Calculations on Bi2Pd (I4/mmm) with r²SCAN yield a lowest optical phonon at the zone centre (negative if imaginary) of 36.08 cm⁻¹.